First-principles data

Task: estimate the r2SCAN meta-GGA result for W3Ta4 (R-3m, #166).
Answer: density of states at the Fermi level with spin-orbit coupling 0.86 per eV per atom and SOC-corrected cohesive energy 7.61 eV per atom

Task: estimate the r2SCAN meta-GGA result for RhPdZnSn (I-4m2).
Answer: density of states at the Fermi level with spin-orbit coupling 0.38 per eV per atom